Calculated properties

r²SCAN+U predicts that K2FeF6 (space group #12) has a Curie–Weiss θ of 8.1 K.
r²SCAN gives Gd6Al2GeS14 (space group #143) a Curie–Weiss θ of -8.2 K.
r²SCAN+U gives FeAl2TeO8 (space group Cmmm) a Curie–Weiss θ of -23 K.
r²SCAN predicts that Sr16Cu8O23 (space group #2) has a Curie–Weiss θ of -275 K.
r²SCAN+U gives cryolite-type Na3FeF6 a Curie–Weiss θ of -1.3 K.
r²SCAN gives Li8IrO6 (space group #148) a Curie–Weiss θ of -7.3 K.
r²SCAN+U gives Co3Ti3Te2O16 (space group #8) a Curie–Weiss θ of -23 K.
r²SCAN+U predicts that CrCl2 (space group #58) has a Curie–Weiss θ of -5.1 K. When CrCl2 (Pnnm) is measured, the Curie-Weiss temperature is -149 K (magnetic susceptibility).
r²SCAN predicts that AgHfSi2O7 (space group #5) has a Curie–Weiss θ of -23 K.
r²SCAN+U+rVV10 predicts that CsKMn2Br6 (space group #15) has a Curie–Weiss θ of -49 K.
r²SCAN gives BaSnRuO6 (space group #163) a Curie–Weiss θ of -65 K.
r²SCAN gives Ag2P2O7 (space group #15) a Curie–Weiss θ of -238 K.
r²SCAN predicts that V6PdGa (space group #200) (remark: With all its spins parallel, the crystal lies 14 meV per spin above this order in r2SCAN, which is far less than in the model. So its spins don't follow the model, and none of these values can be relied on) has a Curie–Weiss θ of 11 K.
r²SCAN predicts that NiCr2S4 (space group #12) has a Curie–Weiss θ of -264 K.
r²SCAN+rVV10 gives C24H30Fe4O14 (space group #2) a Curie–Weiss θ of 165 K.
r²SCAN+U+rVV10 gives CsYCoCl6 (space group #5) a Curie–Weiss θ of -0.64 K.